compound; space group; system; functional; result
CaMgSbI; -; sheet, two layers, turned 180°, I over I; DFT (r2SCAN); ionization energy 5.43 eV
Ba2La2Se5; Cmce, No. 64; (100) facet; r²SCAN+rVV10; surface ionization energy 2.86 eV